Computed values

HgMg4S5 (space group R3m, no. 160)
functional: HSE06
unit-cell volume (hexagonal axes): 700.2 Å³
number of formula units Z: 3
volume per atom: 23.34 Å³

In3Ag4Y2 (space group P-3m1, no. 164)
functional: PET-OMat-S (machine-learned potential)
volume of the unit cell: 198.9 Å³
number of atoms in the cell: 9

NbPb2LaO6 (space group P4/mmm, no. 123)
functional: PBEsol
unit-cell volume: 159.6 Å³
number of formula units Z: 1

Yb2NiCdSn2 (space group Pmc21)
functional: r2SCAN
cell volume: 273.6 Å³
number of formula units Z: 2

Nb3TaS5Te3 (space group P3m1, no. 156)
functional: SCAN+rVV10
conventional cell volume: 265.7 Å³
number of formula units Z: 1

cubic SbRb3
functional: PBE
conventional cell volume: 721.8 Å³
number of formula units Z: 4
volume per atom: 45.11 Å³

Na2CN2 (space group C2/m, no. 12)
functional: r²SCAN+rVV10
cell volume (10 atoms): 125.6 Å³

InRh3 (space group I4/mmm, no. 139)
functional: r2SCAN
conventional cell volume (Z = 2): 120.5 Å³